| formula | space group | case | method | result |
|---|---|---|---|---|
| Hf₂S₃Se₃Zr | P3m1, No. 156 | - | r2SCAN+D3(BJ) | lowest optical phonon at the zone centre (negative if imaginary) 18.55 cm⁻¹ |
| CRu₃Ti | Pm-3m, No. 221 | - | r2SCAN meta-GGA | lowest optical phonon at the zone centre (negative if imaginary) 103.7 cm⁻¹; electron-phonon coupling constant λ 0.242; electrons' mean free path at 300 K 10.64 nm |
| CdI2-type S₂Si | P-3m1, No. 164 | - | MACE-MPA-0+D3(BJ) (machine-learned potential) | lowest optical phonon at the zone centre (negative if imaginary) 230.2 cm⁻¹ |
| Pt₅W | P-62m, No. 189 | +3% uniaxial strain along [1-100], other dimensions held | EAM (force field) | lowest optical phonon at the zone centre (negative if imaginary) 35.16 cm⁻¹ |
| LaNaSSe₂Sr | Cmcm, No. 63 | on the lattice of SrLaAgSSe2 | PET-OMAD-S (machine-learned potential) | lowest optical phonon at the zone centre (negative if imaginary) 38.49 cm⁻¹ |
| C₂SSeTi₄ | P-6m2, No. 187 | - | HSE06 hybrid DFT | lowest optical phonon at the zone centre (negative if imaginary) 145.2 cm⁻¹ |
| Ge₄P₄Ru | P1, No. 1 | - | HSE06 hybrid DFT | lowest optical phonon at the zone centre (negative if imaginary) 140.3 cm⁻¹ |
| Ag₂K | Imma, No. 74 | on the lattice of KIn2 | PET-OMAD-S (machine-learned potential) | lowest optical phonon at the zone centre (negative if imaginary) -35.34 cm⁻¹ |
| Sr6S5Se | C2/m | +2.25% biaxial strain in the (001) plane, other dimensions held | MACE-MPA-0 (machine-learned potential) | lowest optical phonon at the zone centre (negative if imaginary) 81.92 cm⁻¹ |
| Si₄TaTi₃ | Pm, No. 6 | - | SevenNet-l3i5 (machine-learned potential) | lowest optical phonon at the zone centre (negative if imaginary) 130.2 cm⁻¹ |
| InLiPdTi | F-43m, No. 216 | - | DFT (PBEsol) | lowest optical phonon at the zone centre (negative if imaginary) 173.2 cm⁻¹; birefringence (extraordinary less ordinary index) 0.000 |
| Br₂O₂Sr₂Zn | C2/m, No. 12 | - | MACE-MPA-0 (machine-learned potential) | lowest optical phonon at the zone centre (negative if imaginary) 51.55 cm⁻¹ |